tetragonal Ta3Re2C3 (tantalum rhenium carbide) [#139]
functional: r2SCAN
unit cell volume: 193.1 Å³
number of atoms in the cell: 16

monoclinic SrCuScS3 (strontium copper scandium sulfide) [#11]
functional: HSEsol
unit cell volume: 242.2 Å³
number of atoms in the cell: 12
volume per atom: 20.18 Å³

hexagonal CrSeS [#186]
functional: r2SCAN+rVV10
unit cell volume: 111.7 Å³
number of atoms in the cell: 6

Bi2Te [P-3m1]
functional: r2SCAN+rVV10
unit cell volume (9 atoms): 314.9 Å³

tetragonal Ba2Ag2FeO2Se2 [#139]
functional: r2SCAN
unit cell volume: 365.2 Å³
number of formula units Z: 2
volume per atom: 20.29 Å³

CsSmGeSe4 [P212121]
functional: RPBE
unit cell volume (Z = 4): 997.9 Å³

triclinic NaTe (sodium telluride) [#2]
functional: PBEsol
unit cell volume (4 atoms): 137.5 Å³

Bi2Te3-type indium sesquitelluride
functional: r2SCAN+rVV10
unit cell volume (hexagonal axes, Z = 3): 464.1 Å³
volume per atom: 30.94 Å³

tetragonal ZrNbSb (zirconium niobium antimonide) [#139]
functional: r2SCAN
unit cell volume (12 atoms): 254.4 Å³

rhombohedral BaRh2Cd intermetallic [#166]
functional: HISS
unit cell volume (hexagonal axes, 12 atoms): 303.5 Å³

monoclinic TiMo2NiGe8 (titanium molybdenum nickel germanide) [#6]
functional: PBEsol
unit cell volume: 188.5 Å³
number of atoms in the cell: 12

cubic trilithium bismuthide [#225]
functional: r2SCAN+rVV10
unit cell volume (Z = 4): 297.3 Å³
volume per atom: 18.58 Å³